ScPtZn2 in Fm-3m | r2SCAN meta-GGA | unit cell volume 243.9 Å³ | number of formula units Z 4 | volume per atom 15.25 Å³